DFT results

CoIr2Ru (space group I4/mmm) by r2SCAN → perceptual lightness L* 88, redness (a*) 0.00, yellowness (b*) -2, CIE 1976 a,b chroma 2
La2S5Zr (space group Pnma), holes by HSE06 + SOC → peak τ-scaled power factor σS²/τ at 300 K under the constraint abs(S) ≥ 100 μV K⁻¹ 3.1 ×10¹⁰ W/(m K² s), peak τ-scaled power factor σS²/τ at 600 K under the constraint abs(S) ≥ 100 μV K⁻¹ 12 ×10¹⁰ W/(m K² s)